{"compound": "RbMgCuTe2", "space_group": "I-4m2, No. 119", "method": "HSE", "unit-cell volume [Å³]": 305.2, "number of atoms in the cell": 10, "volume per atom [Å³]": 30.52}
{"compound": "BaMg2N2", "space_group": "P-3m1", "method": "N12", "unit-cell volume [Å³]": 76.43, "number of atoms in the cell": 5, "volume per atom [Å³]": 15.29}
{"compound": "Hf2SnSiO8", "space_group": "Cmm2", "method": "GGA-PBEsol", "unit-cell volume [Å³]": 267.7, "number of formula units Z": 2}
{"compound": "Au5Sn", "space_group": "R32, No. 155", "method": "MACE-MPA-0 (machine-learned potential)", "unit-cell volume (hexagonal axes, 18 atoms) [Å³]": 342.1, "volume per atom [Å³]": 19.01}
{"compound": "RuIr2", "space_group": "Immm, No. 71", "method": "r²SCAN", "unit-cell volume [Å³]": 83.76, "number of formula units Z": 2, "volume per atom [Å³]": 13.96}
{"compound": "Zr3Se2", "space_group": "Fmmm, No. 69", "method": "r²SCAN", "unit-cell volume (Z = 4) [Å³]": 447.6}
{"compound": "LaNaTi2O6", "space_group": "P4/mmm", "method": "r²SCAN+D3(BJ)", "unit-cell volume (Z = 1) [Å³]": 115.7}
{"compound": "Sc2CF2", "space_group": "P-3m1, No. 164", "method": "r²SCAN", "unit-cell volume (Z = 1) [Å³]": 62.80, "volume per atom [Å³]": 12.56}
{"compound": "L12 AuCu3", "method": "AM05", "unit-cell volume (4 atoms) [Å³]": 50.91, "volume per atom [Å³]": 12.73}
{"compound": "KIn2Br3", "space_group": "Immm, No. 71", "method": "DFT-LDA", "unit-cell volume (Z = 2) [Å³]": 393.6}
{"compound": "MnZrGeN3", "space_group": "P1, No. 1", "method": "r²SCAN", "unit-cell volume [Å³]": 856.8, "number of atoms in the cell": 72, "volume per atom [Å³]": 11.90}
{"compound": "MoNi3Zn2", "space_group": "P4/mmm, No. 123", "method": "HSE", "unit-cell volume [Å³]": 72.52, "number of formula units Z": 1}
{"compound": "Pd2Au3Ag", "space_group": "C2/m", "method": "r²SCAN", "unit-cell volume [Å³]": 199.1, "number of atoms in the cell": 12}
{"compound": "CSi3O8", "space_group": "C2", "method": "MACE-MPA-0+D3(BJ) (machine-learned potential)", "unit-cell volume (24 atoms) [Å³]": 279.3}
{"compound": "La2IrPd", "space_group": "Amm2", "method": "r²SCAN", "unit-cell volume [Å³]": 196.7, "number of atoms in the cell": 8}
{"compound": "Cd2AsBr", "space_group": "P3m1, No. 156", "method": "DFT-LDA", "unit-cell volume (Z = 1) [Å³]": 115.4, "volume per atom [Å³]": 28.84}
{"compound": "AlB3O6", "space_group": "C2/c, No. 15", "method": "GGA-PBE", "unit-cell volume [Å³]": 502.0, "number of atoms in the cell": 40}
{"compound": "ZrTi2Al2", "space_group": "P4/mbm, No. 127", "method": "MACE-MPA-0 (machine-learned potential)", "unit-cell volume (10 atoms) [Å³]": 176.3, "volume per atom [Å³]": 17.63}
{"compound": "Be3P4O13", "space_group": "P41212, No. 92", "method": "r²SCAN", "unit-cell volume [Å³]": 990.4, "number of atoms in the cell": 80}
{"compound": "TaFe2As3", "space_group": "P63/mcm", "method": "r²SCAN+rVV10", "unit-cell volume [Å³]": 195.1, "number of formula units Z": 2, "volume per atom [Å³]": 16.26}
{"compound": "Ta3TeI4Br3", "space_group": "P3m1, No. 156", "method": "r²SCAN+rVV10", "unit-cell volume [Å³]": 330.8, "number of formula units Z": 1, "volume per atom [Å³]": 30.07}
{"compound": "RbLiSe", "space_group": "P4/nmm", "method": "GGA-PBEsol", "unit-cell volume (6 atoms) [Å³]": 155.0, "volume per atom [Å³]": 25.84}
{"compound": "La3AsS3", "space_group": "P21/m, No. 11", "method": "SOGGA", "unit-cell volume [Å³]": 386.6, "number of formula units Z": 2}
{"compound": "hexagonal CdTe", "space_group": "P63mc, No. 186", "method": "HSE06+D3", "unit-cell volume [Å³]": 134.0, "number of atoms in the cell": 4}
{"compound": "RbLiZnSe2", "space_group": "I-4m2", "method": "PBEsol+D3", "unit-cell volume [Å³]": 231.7, "number of atoms in the cell": 10}
{"compound": "NaHgSb", "space_group": "P63/mmc, No. 194", "method": "r²SCAN", "unit-cell volume (Z = 2) [Å³]": 175.9}
{"compound": "TlAuVCl6", "space_group": "P1, No. 1", "method": "r²SCAN+U+rVV10", "unit-cell volume [Å³]": 237.9, "number of formula units Z": 1}
{"compound": "InAlN2", "space_group": "P3m1, No. 156", "method": "PW91", "unit-cell volume [Å³]": 53.52, "number of formula units Z": 1}
{"compound": "Rh2Mo3O12", "space_group": "Cmmm", "method": "r²SCAN+U", "unit-cell volume [Å³]": 385.6, "number of formula units Z": 2}
{"compound": "Ta3Au", "space_group": "P4/mmm", "method": "HSE", "unit-cell volume [Å³]": 71.05, "number of formula units Z": 1}
{"compound": "W3B2", "space_group": "Immm, No. 71", "method": "GGA-PBEsol", "unit-cell volume [Å³]": 115.5, "number of atoms in the cell": 10}
{"compound": "Cu2Ni3Sn2", "space_group": "Cm", "method": "HSE", "unit-cell volume [Å³]": 213.5, "number of atoms in the cell": 14}